{"formula": "rock salt SiC", "sg": "Fm-3m", "xc": "PET-OMAD-S (machine-learned potential)", "energy relative to the zinc blende structure [meV/atom]": 659.7}